Calculated properties

When Mn2SnSe4 (space group P2/m) is calculated with DFT (r2SCAN), the mean radius of the first coordination shell around the selenium site is 2.717 Å.